Computed values

tetragonal Bi<sub>3</sub>O<sub>4</sub>Cl in P4/mmm; LAK; volume of the unit cell (Z = 1) 145.3 Å³